Computed values

Co3InB (Pm-3m) by r²SCAN -> plasma energy 2.46 eV, r.m.s. Fermi speed 2.66 ×10⁵ m/s, resistivity–mean free path product (ρλ) 22.3 ×10⁻¹⁶ Ω m²
LaAuSe (P4/nmm) by r²SCAN+rVV10 -> unscreened Drude plasma frequency ħω_p 1.56 eV, minimum principal-axis bare plasma energy ħω_p,min 0.90 eV, ħω of the lowest plasmon 10.91 eV, solar absorptance at zero transmittance 59 %, visible light transmittance of a 10 nm film 56 %, width of the hyperbolic region 0.00 eV
TiPd2 (I4/mmm) by DFT-LDA (remark: doubtful: it includes the strain energy of another functional's geometry) -> heat of formation -0.64 eV/atom
Sc4Rh2Pt (R-3m) by r²SCAN -> EFG tensor eigenvalue Vzz for Rh -2.15 ×10²¹ V/m², Rh-site field-gradient asymmetry parameter 0.00
Y4Hf3O12 (P-1), Al at the Hf position, site 2i at 0.49 0.99 0.75 by r²SCAN with HSE06 band edges (remark: further charges may be stable) -> unpaired-spin count for q = 0 1, unpaired-spin count for q = -1 0.00
KY2CuS4 (Cmcm), (001) surface, ending in half a plane of KCuS over S by r²SCAN -> γ_surf 0.57 J m-2
LiAg3 (Pm-3m), on the lattice of PtAg3 by vdW-DF-cx -> theoretical band gap 0.00 eV
ScPaTe4 (C2/m) by HSE -> theoretical band gap 1.43 eV
C27H28AsI2PPd (P1) by HSE -> theoretical band gap 2.88 eV
Ca3MgTe4 (Cmmm) by r²SCAN+rVV10 -> me* 0.41 m₀
Rh5Cd2B2As (P4/mbm) by DFT-LDA -> heat of formation -0.35 eV/atom
NiPdGaF6 (C2/c), at 600 K by r²SCAN+U -> lattice contribution to the thermal conductivity along a within one grain of size 100 nm 1.8 W m⁻¹ K⁻¹, intragrain lattice thermal conductivity along b for a grain size of 100 nm 1.9 W m⁻¹ K⁻¹, c-axis lattice thermal conductivity of a single 100 nm grain 0.78 W m⁻¹ K⁻¹